Calculated properties

Calculations on RbRe2O4F7 (space group P2/c) with r2SCAN+rVV10 yield a volume of the conventional unit cell of 400.1 Å³ and a number of atoms in the cell of 28. Calculations on Se4SiZn2 (space group Fd-3m, no. 227) with r2SCAN yield a volume of the conventional unit cell (56 atoms) of 1180 Å³. With GFN1-xTB (tight binding), we obtain for SnSi2 (space group C2/m) a volume of the conventional unit cell (Z = 4) of 298.3 Å³. With PET-OMat-S (machine-learned potential), we obtain for Cu2PdPt5 (space group I4/mmm, no. 139) a volume of the conventional unit cell (16 atoms) of 234.2 Å³ and a volume per atom of 14.63 Å³. With r2SCAN, we obtain for LuBi2O4Cl (space group P4/mmm) a volume of the conventional unit cell (8 atoms) of 131.8 Å³. Calculations on LaO6SbTi (space group P312, no. 149) with r2SCAN yield a volume of the conventional unit cell of 122.7 Å³, a number of formula units Z of 1 and a volume per atom of 13.63 Å³. Calculations on BiS3Sc (space group P21/m, no. 11) with PET-OMat-S (machine-learned potential) yield a volume of the conventional unit cell of 260.1 Å³, a number of formula units Z of 2 and a volume per atom of 26.01 Å³. Calculations on Au2O3 (space group Fdd2, no. 43) with r2SCAN yield a volume of the conventional unit cell of 530.0 Å³, a number of atoms in the cell of 40 and a volume per atom of 13.25 Å³. Calculations on Co3GeSi2 (space group P-3m1, no. 164) with mBEEF yield a volume of the conventional unit cell (6 atoms) of 65.49 Å³. With r2SCAN, we obtain for Li2O7Si3 (space group Pbcm, no. 57) a volume of the conventional unit cell of 572.7 Å³, a number of formula units Z of 4 and a volume per atom of 11.93 Å³. Calculations on Cu3I2O4Sr2 (space group I4/mmm, no. 139) with r2SCAN+rVV10 yield a volume of the conventional unit cell (22 atoms) of 433.0 Å³. Calculations on Ga2HfLaPd2 (space group P-3m1, no. 164) with MACE-MPA-0 (machine-learned potential) yield a volume of the conventional unit cell (Z = 1) of 121.8 Å³. With r2SCAN+SOC, we obtain for Ti2VC3 (space group P4/mmm) a volume of the conventional unit cell of 116.3 Å³ and a number of formula units Z of 2. Calculations on Nb4Pd9Pt3 (space group Cm, no. 8) with PBEsol yield a volume of the conventional unit cell (Z = 2) of 481.6 Å³ and a volume per atom of 15.05 Å³. Calculations on AlCoNa2O4 (space group P2/m, no. 10) with PBEsol yield a volume of the conventional unit cell of 74.97 Å³ and a number of formula units Z of 1. Calculations on O2Zr3 (space group Imm2, no. 44) with r2SCAN yield a volume of the conventional unit cell (Z = 4) of 300.4 Å³. Calculations on CoLi2Sn5 (space group C2, no. 5) with r2SCAN yield a volume of the conventional unit cell (Z = 4) of 756.8 Å³. Calculations on AlB5N6 (space group P-6m2, no. 187) with PBE+D3(BJ) yield a volume of the conventional unit cell of 122.3 Å³ and a number of atoms in the cell of 12. Calculations on FOV (space group Pmmn, no. 59) with PBE+D3(BJ) yield a volume of the conventional unit cell (6 atoms) of 66.91 Å³. Calculations on ordered NiGe0.5Si0.5 (space group Pmc21, no. 26) with PBEsol yield a volume of the conventional unit cell of 99.80 Å³ and a number of atoms in the cell of 8. With PBEsol, we obtain for AgAsO2 (space group C2, no. 5) a volume of the conventional unit cell of 259.4 Å³, a number of formula units Z of 4 and a volume per atom of 16.21 Å³. Calculations on Al2F2K2O3 (space group C2/m, no. 12) with r2SCAN yield a volume of the conventional unit cell of 557.6 Å³ and a number of atoms in the cell of 36. Calculations on AlCFeSc2 (space group P4/mmm, no. 123) with MACE-MPA-0 (machine-learned potential) yield a volume of the conventional unit cell (5 atoms) of 75.10 Å³ and a volume per atom of 15.02 Å³. Calculations on BiNaRb2 (space group P63/mmc, no. 194) with r2SCAN+rVV10 yield a volume of the conventional unit cell (8 atoms) of 339.8 Å³.